At the rVV10 level, ReMo2Te6 in C2/m shows a formation energy per atom of 0.03 eV per atom.
According to DFT-r2SCAN, Pb16Zr12Ti3RuO48 in P1 (remark: the magnetic order is undecided) has a site magnetic moment (max.) of 1.07 Bohr magnetons, a magnetisation μ<sub>0M</sub> of 0.02 T and a magnetic energy difference ΔE = E<sub>other</sub> − E<sub>FM</sub> (lowest-energy other order) of 0.0 meV per magnetic atom.
At the DFT-r2SCAN level, Ba1 P8 in P-1, No. 2 shows a square root of the per-axis mean-square displacement (MSD) of Ba at 298 K of 0.108 Å and a square root of the per-axis mean-square displacement (MSD) of P at 298 K of 0.097 Å.
At the r²SCAN+rVV10 level, Br4 Cs3 Tl1 in P2/c, No. 13 shows a formation energy per atom of -1.73 eV per atom.
At the DFT-HSE06 level, K2 O5 S2 in P2<sub>1</sub>/m, No. 11 (-0.75% isotropic strain within the (001) plane) shows a calculated lowest direct bandgap of 4.948 eV, an E(ε) − E(0) of 0.300 meV/atom and an average in-plane stress (σ<sub>xx</sub> + σ<sub>yy</sub>)/2 (tensile > 0) of -0.352 GPa.
At the DFT-r2SCAN level, B1 Sn3 Zr5 in P6<sub>3</sub>/mcm, No. 193 shows a plasma energy ħω_p of 2.7 eV, an rms Fermi velocity √⟨v_F²⟩ of 0.34 ×10⁶ m/s, a logarithmic average phonon frequency ω<sub>log</sub> of 15 meV, a root-mean-square phonon energy ħω_2 weighted by electron–phonon coupling of 22 meV, a λ⟨(ħω)²⟩ of 170 meV² and a median phonon energy weighted by α²F(ω)/ω of 14 meV.
According to r²SCAN with spin–orbit coupling, Ca2 O8 Pd3 in R-3m, No. 166 (remark: The undoped crystal's own electrons and holes change the coefficient by 10 μV/K or more up to 10¹⁹ per cm³ at 900 K, and the second set's often at heavier doping and lower temperature too. Those values, of which some even have their sign reversed, hang on the gap, and on giving electrons and holes the same relaxation time. r2SCAN usually makes a gap too narrow. HSE06 gives these bands a gap of 2.78 eV; The holes are so heavy that they may hop rather than move in bands, which the calculation assumes) has a thermopower of the undoped material at 600 K assuming DOS-proportional scattering of -777 uV/K and a thermopower of the undoped material at 900 K assuming DOS-proportional scattering of -568 uV/K.
At the DFT-r2SCAN level, Hf1 Mn6 Ta5 in Cmmm, No. 65 shows a real dielectric function ε<sub>1</sub>(633 nm) of 21 and a dielectric loss factor ε″ at 633 nm wavelength of 33.
According to HSE06 with spin–orbit coupling, hole-type charge carriers in Na2 O7 P2 Pd1 in C2/c, No. 15 (remark: The holes are so heavy that they may hop rather than move in bands, which the calculation assumes) has a Seebeck coefficient at 600 K and a carrier concentration of 1e+18 cm⁻³ of 793 uV/K, a Seebeck coefficient at 600 K and a carrier concentration of 1e+19 cm⁻³ of 594 uV/K, a Seebeck coefficient at 600 K and a carrier concentration of 1e+20 cm⁻³ of 395 uV/K and a Seebeck coefficient at 600 K and a carrier concentration of 1e+21 cm⁻³ of 192 uV/K.
At the DFT-r2SCAN level, NiPdPt2 in P4/mmm (remark: metallic, and in good metals electrons carry most of the heat) shows a B/G of 2.53, a longitudinal sound velocity of 4.64 km s⁻¹, a transverse wave speed c<sub>T</sub> of 2.36 km s⁻¹, a v<sub>m</sub> of 2.65 km s⁻¹, a Debye temperature (Θ<sub>D</sub>) of 326 K and a κ<sub>min</sub> of 0.89 W/m-K.
At the r²SCAN+rVV10 level, hexagonal MoC(10-10) on a rhombohedral RbErO<sub>2</sub>(0001) substrate shows a shortest interfacial contact distance of 3.35 Å and an interface dipole Δ of 3.97 eV.
At the DFT-r2SCAN level, Ga3TiN4 in Pm-3m shows a bulk elastic modulus of 236 GPa.